[EAM (force field)] Mg₂PtCu₃ (R3̄m) (remark: doubtful: it relaxed to a cell whose proportions differ from the given one's by over 8%): unit cell volume (hexagonal axes, Z = 3) = 278.6 Å³
[r2SCAN] Sc2Hf6Zr (C2/m): unit cell volume = 412.2 Å³, number of formula units Z = 2
[PET-OMat-S (machine-learned potential)] CoIrAl₆ (Cm): unit cell volume (16 atoms) = 242.2 Å³
[HISS] Nb5Ir (C2/m): unit cell volume (Z = 2) = 204.2 Å³
[WC] GaAl₃As₃Sb (Cm): unit cell volume = 395.3 Å³, number of formula units Z = 2
[PBEsol] NbTiMo₂Si₄ (Pm): unit cell volume = 114.9 Å³, number of atoms in the cell = 8
[PBEsol] Cd₃Zn₂Se₂Te₃ (Imm2): unit cell volume (20 atoms) = 581.0 Å³, volume per atom = 29.05 Å³
[BEEF-vdW] VNi₆In (P4/mmm): unit cell volume = 98.34 Å³, number of formula units Z = 1